Calculated properties

Task: estimate the DFT (r2SCAN) result for K$_2$Si$_3$O$_7$ [R$\bar{3}$m].
Answer: net moment 0.00 μB per atom

Task: estimate the hybrid DFT (HSE06) result for CaB2O4 [I-4].
Answer: net moment 0.00 μB per atom

Task: estimate the DFT-PBE result for Lu$_3$AlO [Pm$\bar{3}$m].
Answer: net moment 0.00 μB per atom

Q: What does DFT (r2SCAN) give for ZrTaB$_8$ [Amm2]?
A: The net moment is 0.00 μB per atom.